Computed values

Compound; Symmetry; System; Functional; Remark; Result
NiRh3Ge4; Pm; -; r2SCAN; -; resistivity times mean free path along worst axis 72.3 ×10⁻¹⁶ Ω m²
NiAl6Si2; P-62m; -; r2SCAN; -; "reflectance (450 nm) 70 %; reflectance (550 nm) 67 %; reflectance (633 nm) 66 %; reflectance (650 nm) 66 %"
SbO(AsO4); P212121; point defect W_{Sb}; r2SCAN with HSE06 band edges; further charges may be stable; "unpaired electrons (charge +1) 0.00; unpaired electrons (charge 0) 1"
4H-carborundum; -; Si_{C}-O_{i}; r2SCAN; -; "metastable transition level above valence band (+3/+2) -0.16 eV; metastable transition level above valence band (+2/+1) 1.13 eV; metastable transition level above valence band (+1/0) 0.76 eV; metastable transition level above valence band (-1/-2) 2.00 eV"
Ti2NbMoSi4; Pmmm; -; MACE-MPA-0 (machine-learned potential); without LO-TO splitting; highest zone-center phonon 372 cm-1
Hf3B2Bi; P63/mmc; -; r2SCAN; -; "reflectance (450 nm) 46 %; reflectance (550 nm) 53 %; reflectance (633 nm) 58 %; reflectance (650 nm) 59 %"
Ga(010) on KBr(110) (rock salt structure); -; -; r2SCAN+rVV10; this method failed a lab check: a work of adhesion's change between two substrates; "work of separation 0.37 J/m²; work of adhesion (at most twice the metal's surface energy) 0.37 J/m²; contact angle 136 degrees"
Hf4CoNi3; Pmm2; -; r2SCAN; -; "states at Fermi level with spin-orbit coupling 0.67 per eV per atom; cohesive energy with spin-orbit coupling 5.76 eV/atom"